Calculated properties

r2SCAN gives AlRhNiMg in F-43m, #216 a CIELAB lightness L* of 78, a CIELAB red-green coordinate a* of 2, a yellowness (b*) of 6 and a C* (CIELAB color) of 6. r²SCAN+rVV10 gives amorphous Bi61Al32Ge7 oxide (remark: a learned potential made the glass; this method failed its lab check; its conductivities tend to be low) an Allen–Feldman κ at 600 K of 0.592 W/(m·K). r2SCAN gives GaPt6Mg in P4/mmm, #123 a shear modulus of elasticity of 85.4 GPa, a Young's modulus of 227 GPa, a Poisson's coefficient ν of 0.33, a ρ_calc of 17.5 g/cm^3, a B of 223 GPa and a universal anisotropy index (5G_V/GR + KV/KR − 6) of 0.42. r2SCAN gives Pt2Ba in P6/mmm, #191 a mean Ba Bader volume of 25.2 Å^3 and a mean Pt Bader volume of 26.2 Å^3. r²SCAN+rVV10 with HSE06 band edges predicts that γ-Bi2MoO6 (100) covered by hexagonal MoSe2 (0001) has a valence band offset Ev(MoSe2) − Ev(Bi2MoO6) of 2.31 eV and a conduction band offset Ec(MoSe2) − Ec(Bi2MoO6) of 0.66 eV. r2SCAN gives Nb5Ge3 in I4/mcm, #140 a vib. free energy (50 K) of 34 meV/atom, a vib. free energy (100 K) of 32 meV/atom, a vib. free energy (200 K) of 16 meV/atom, a vib. free energy (298 K) of -10 meV/atom, a vib. free energy (600 K) of -134 meV/atom and a vib. free energy (1000 K) of -356 meV/atom. r²SCAN shifted to the HSE06 gap predicts that Zn2TlK2F7 in I4/mmm, #139 has a refractive index n (λ → ∞) of 1.61, an optical dielectric constant of 2.58, a 589 nm refractive index of 1.62, a long-wavelength birefringence of 0.005, a birefringence at a wavelength of 589 nm of 0.007 and a constringence of 46. r2SCAN gives HfScN in P3m1, #156 a worst-axis resistivity scaling figure of merit ρ0 × λ of 33.0 ×10⁻¹⁶ Ω m² and a transport spin polarisation of 45 %. r2SCAN gives HgNaCsSe2 in I-4m2, #119 (cell parameters taken from CsNaHgTe2) a lowest q = 0 optical phonon frequency ν_opt (minus sign if imaginary) of 11.13 cm⁻¹. HSE06 gives the complex formed by a magnesium dopant on a hafnium site and a strontium dopant on a hafnium site in ZrHfO4 in Pc, #7 (compositionally ordered alloy) (remark: the host may rearrange around Mg_Hf–Sr_Hf(+1); the host may rearrange around Mg_Hf(+1); a lower state of Mg_Hf(+1) may be missing) a binding energy for Mg_{Hf}^{+} + Sr_{Hf}^{0} -> (Mg_{Hf}-Sr_{Hf})^{+} (positive = bound) of 1.35 eV. r2SCAN predicts that GdF3 in Pnma, #62 (remark: without LO-TO splitting) has an ω_max(Γ) of 495 cm⁻¹. HSE06 predicts that MnCuTlSe2 in I-4m2, #119 has a theoretical minimum direct band gap of 1.97 eV and a theoretical band gap with SOC of 1.65 eV. r²SCAN+rVV10 gives the corundum-structured Al2O3 (0001)–Au (111) interface (remark: this method failed a lab check: a work of adhesion's change between two substrates) a W_sep of 0.96 J m-2, a work of adhesion (lesser of the work of separation and twice the metal surface energy) of 0.96 J m-2 and an equilibrium wetting angle θeq of 103 deg. As measured, Au on Al2O3 (α) has a work of adhesion of 0.53 J/m² (solid metal, hydrogen atmosphere, high temperature, contact angle). r2SCAN predicts that Ni5SbP in P4/mmm, #123 has a CIELAB lightness L* of 77, a CIELAB red-green coordinate a* of 3 and a yellowness (b*) of 5. r2SCAN gives RbNa2AsO4 in I-42m a Vzz(Rb) of -1.14 ×10²¹ V/m², an electric field gradient asymmetry η at the rubidium nucleus of 0.00, a Rb quadrupolar coupling magnitude of 3.66 MHz, a position of the highest-frequency peak in the rubidium NQR spectrum of 1.83 MHz, a Vzz(Na) of 1.69 ×10²¹ V/m² and an electric field gradient asymmetry η at the sodium nucleus of 0.00. r²SCAN+rVV10 predicts that InK4Cl5 in C2/m, #12 has a compression modulus of 22 GPa.